Computed values

With PBEsol, quasi-harmonic to first order, at constant pressure, with the electrons' part, if any, we obtain for CaSr3Tl12 (Im-3m) a constant-pressure heat capacity at room temperature calculated with PBEsol of 426 J/(mol K).
Calculations on TcSiP (Cm) with PBEsol, quasi-harmonic to first order, at constant pressure yield a constant-pressure heat capacity at room temperature calculated with PBEsol of 63.9 J/(mol K).
Calculations on Ga2Mg5Pb (I4/mcm) with PBEsol, quasi-harmonic to first order, at constant pressure, with the electrons' part, if any yield a constant-pressure heat capacity at room temperature calculated with PBEsol of 197.6 J/(mol K).
With PBEsol, quasi-harmonic to first order, at constant pressure, with the electrons' part, if any, we obtain for BiHgNa (P6_3mc) a constant-pressure heat capacity at room temperature calculated with PBEsol of 76.5 J/(mol K).